Simulation summary

Task: estimate the DFT-r2SCAN result for BaSr5Ag6 (space group Cmmm).
Answer: colour CIELAB (L*) 70, colour CIELAB (a*) -2, colour CIELAB (b*) -11 and colour CIELAB (C*) 11

Q: What does DFT-r2SCAN give for GeP$_3$S$_4$Y$_8$ (space group R$\bar{3}$m)?
A: The colour CIELAB (L*) is 55, the colour CIELAB (a*) is 3, the colour CIELAB (b*) is -5 and the colour CIELAB (C*) is 5.